Simulation summary

We ran r2SCAN meta-GGA on monoclinic LaYO4 (No. 8) and found that its flatness of the equilibrium crystal shape is 1.08.